DFT results

Q: What does DFT-r2SCAN give for the (100) surface of Ga4GeO4 [I-4]?
A: The specific surface energy is 0.58 J/m2.

Q: What does DFT-r2SCAN give for the (111) surface of Bi(N3)3 [P-1]?
A: The specific surface energy is 0.19 J/m2.

Q: What does DFT-r2SCAN give for the GaAlNSb(010) surface [Cc] (7.5 Å thick film)?
A: The specific surface energy is 0.64 J/m2.

Task: estimate the DFT-r2SCAN result for the (0001) surface of CuBeAlSi2S7 [P31].
Answer: specific surface energy 0.41 J/m2

Task: estimate the r2SCAN+rVV10 result for the Th2Te3(013) surface [Pnma].
Answer: specific surface energy 0.77 J/m2

Task: estimate the r2SCAN+rVV10 result for the (110) surface of WFePt2 [P4/mmm] (7.7 Å film) (remark: doubtful: it includes the strain energy of another functional's geometry).
Answer: specific surface energy 3.05 J/m2

Q: What does DFT-r2SCAN give for the NiBi(001) surface [Cmcm] (outermost layer NiBi, subsurface NiBi)?
A: The specific surface energy is 0.78 J/m2.

Task: estimate the vdW-DF-cx+SOC result for the UFe2Si2(100) surface [I4/mmm] (3.9 Å thick film) (remark: doubtful: it includes the strain energy of another functional's geometry).
Answer: specific surface energy 2.33 J/m2

Q: What does r2SCAN+rVV10 give for the AgZnGaS3(110) surface [I-42d]?
A: The specific surface energy is 0.60 J/m2.

Q: What does DFT-r2SCAN give for the PbAl4O8(20-1) surface [C2/m]?
A: The specific surface energy is 1.03 J/m2.

Task: estimate the DFT-r2SCAN result for the stannite-type CuZn2GaS4(102) surface.
Answer: specific surface energy 0.59 J/m2

Task: estimate the r2SCAN+rVV10 result for the (170) surface of LaCu2Sb2 [Cmcm].
Answer: specific surface energy 1.02 J/m2